First-principles data

formula, theory, "unit cell volume (hexagonal axes, 6 atoms) [Å³]"
rhombohedral boron nitride, r²SCAN+D4, 53.40